Computed values

r2SCAN+D4 gives Bi2ZnO3Cl2 (space group Pnma) a unit cell volume of 620.5 Å³, a number of atoms in the cell of 32 and a volume per atom of 19.39 Å³.
r2SCAN+U gives CrAl3O6 (space group No. 7) a unit cell volume of 176.6 Å³, a number of formula units Z of 2 and a volume per atom of 8.830 Å³.
MACE-MPA-0 (machine-learned potential) predicts that ScInN2 (space group C2/m) has a unit cell volume of 195.3 Å³, a number of formula units Z of 4 and a volume per atom of 12.21 Å³.
rev-vdW-DF2 gives La2Ti2O7 (space group P21) a unit cell volume (44 atoms) of 558.8 Å³ and a volume per atom of 12.70 Å³.
r2SCAN+rVV10 predicts that CICl2F3 (space group No. 64) has a unit cell volume (Z = 8) of 1140 Å³.
DFT (PBEsol) predicts that LaCaSbTe (space group No. 160) has a unit cell volume (hexagonal axes) of 393.4 Å³ and a number of formula units Z of 3.
r2SCAN+D4 gives SrBaO4 (space group No. 65) a unit cell volume (12 atoms) of 182.9 Å³ and a volume per atom of 15.24 Å³.
r2SCAN meta-GGA gives Y4SeTe5 (space group No. 12) a unit cell volume of 682.7 Å³ and a number of formula units Z of 2.